First-principles data

The 237Np Mössbauer parameters of CsBa<sub>2</sub>NpI<sub>8</sub> (P2/m, No. 10) was studied in r²SCAN, where its δ<sub>IS</sub> (Np, rel. to NpAl<sub>2</sub>) equals 29 mm/s.